Simulation summary

Calculations on monoclinic MgVN2 (P21/c) with r²SCAN+rVV10 yield a cell volume of 196.6 Å³ and a number of formula units Z of 4.
Calculations on cubic SrCaY4O8 (F-43m) with BLYP yield a cell volume (56 atoms) of 953.9 Å³.
Calculations on cubic W2Ni (Fm-3m) with GGA-PBE yield a cell volume (12 atoms) of 192.4 Å³.
With r²SCAN, we obtain for tetragonal NaTa9Bi2 (P4/mmm) a cell volume (Z = 1) of 243.5 Å³.